DFT results

Ti$_3$NiPd$_2$Ge$_3$ (Amm2), uniaxial strain ∥ [100]: +4.5% by r²SCAN => density of states within about 0.2 eV of the Fermi level 0.587 states/eV per atom, energy relative to the unstrained cell 13.84 meV/atom, uniaxial stress, positive in tension 6.757 GPa
Ba$_7$Cr(BO$_3$)$_6$ (P$\bar{1}$) by r²SCAN+U => effective density of valence states at 300 K 8.2e+20 per cm³, distance to the next valence band of its spin 0.00 eV, distance to the valence top of the other spin 0.03 eV
La$_4$AlGe$_3$ (Pmm2) by r²SCAN => field gradient Vzz (Al) 1.57 ×10²¹ V/m², field gradient's asymmetry (Al) 0.66, quadrupole coupling size (Al) 5.57 MHz, highest NQR line (Al) 1.56 MHz
tetragonal BaO2 (I4/mmm), Ba migration by the vacancy mechanism, charge: 2, path: the easiest by r²SCAN on a learned potential's paths => migration barrier 1.24 eV
thallium(I) sulfide (P$\bar{3}$m1) by HSE06 => highest zone-centre vibration of the computed cell 212.5 cm⁻¹
LaGa$_3$ (P6$_3$/mmc) by r²SCAN => electrons per atom (filled shells, Ga 4p) 1.9, band centre from the Fermi level (filled shells, Ga 4p) -3.04 eV
SrCaSi (P-62m) by r²SCAN => sunlight absorbed by an opaque piece 56 %, daylight through a 10 nm film 24 %, width of hyperbolic range 0.00 eV, mean interband ε2 from 800 to 2500 nm 4.6
Cr$_2$W$_5$ (C2/m) by r²SCAN => density 16.48 g/cm³, mean distance to the nearest neighbour 2.648 Å, lattice constant a 9.747 Å, lattice constant b 3.093 Å, lattice constant c 6.915 Å, β of the conventional cell 98.38 °